Cs3ReO4 (I-42m) was studied in MACE-MPA-0 (machine-learned potential), where its volume of the conventional unit cell equals 394.9 Å³ and its number of formula units Z equals 2.
orthorhombic MgV4O8 (Imm2, No. 44) was studied in r2SCAN+U, where its volume of the conventional unit cell equals 290.9 Å³, its number of formula units Z equals 2 and its volume per atom equals 11.19 Å³.
rhombohedral Sn5Te6 (R-3m, No. 166) was studied in r²SCAN, where its volume of the conventional unit cell (hexagonal axes) equals 1080 Å³ and its number of atoms in the cell equals 33.
tetragonal Mg5RhZn (P4/mmm, No. 123) was studied in TM, where its volume of the conventional unit cell (Z = 1) equals 134.1 Å³.
Within MS2, rhombohedral NdWN3 (R3c, No. 161) is found to have a volume of the conventional unit cell (hexagonal axes, Z = 6) of 373.5 Å³ and a volume per atom of 12.45 Å³.
orthorhombic TaNb2HfN4 (Pmm2, No. 25) was studied in r²SCAN, where its volume of the conventional unit cell (Z = 1) equals 88.61 Å³ and its volume per atom equals 11.08 Å³.
Within SevenNet-l3i5 (machine-learned potential), triclinic Hg2Sn2AsSb3 (P1, No. 1) is found to have a volume of the conventional unit cell (8 atoms) of 275.6 Å³.
Within r²SCAN, cubic Fe3Ni4Sb4 (P-43m, No. 215) is found to have a volume of the conventional unit cell (11 atoms) of 194.9 Å³.
rock-salt tin telluride (Fm-3m, No. 225) was studied in GGA-PBEsol, where its volume of the conventional unit cell (8 atoms) equals 247.6 Å³ and its volume per atom equals 30.96 Å³.
LaYHgZn (F-43m) was studied in mBEEF, where its volume of the conventional unit cell equals 422.3 Å³ and its number of atoms in the cell equals 16.
Within r²SCAN, tetragonal ThCu4Zn2 (I4/mmm, No. 139) is found to have a volume of the conventional unit cell of 211.0 Å³, a number of atoms in the cell of 14 and a volume per atom of 15.07 Å³.
Within GGA-PBEsol, Bi2WO6 (Aea2) is found to have a volume of the conventional unit cell (Z = 4) of 495.4 Å³ and a volume per atom of 13.76 Å³.
triclinic K6Pb2O5 (P-1, No. 2) was studied in r²SCAN, where its volume of the conventional unit cell (Z = 2) equals 591.0 Å³ and its volume per atom equals 22.73 Å³.
Within rVV10, triclinic C6F8O4 (P-1, No. 2) is found to have a volume of the conventional unit cell of 213.5 Å³ and a number of atoms in the cell of 18.
Within SevenNet-l3i5 (machine-learned potential), EuCoRuSi2 (I-4m2) is found to have a volume of the conventional unit cell (Z = 2) of 166.4 Å³ and a volume per atom of 16.64 Å³.
cubic CoIn4 (Im-3m, No. 229) was studied in PET-OMat-S (machine-learned potential), where its volume of the conventional unit cell (Z = 2) equals 234.1 Å³ and its volume per atom equals 23.41 Å³.